compound  symmetry  method  remark  result
AgAsSeO6  P312  r2SCAN + SOC  The undoped crystal's own electrons and holes change the coefficient by 10 μV/K or more up to 10¹⁸ per cm³ at 600 K and up to 10¹⁹ at 900 K, and the second set's often at heavier doping and lower temperature too. Those values, of which some even have their sign reversed, hang on the gap, and on giving electrons and holes the same relaxation time. r2SCAN usually makes a gap too narrow. HSE06 gives these bands a gap of 1.97 eV  intrinsic thermopower at 600 K with a scattering rate proportional to the density of states -568 μV K⁻¹; intrinsic thermopower at 900 K with a scattering rate proportional to the density of states -370 μV K⁻¹
K3CuMg2F9  C2/m  HSE06 hybrid DFT  -  theoretical minimum vertical gap between the valence and conduction bands 4.48 eV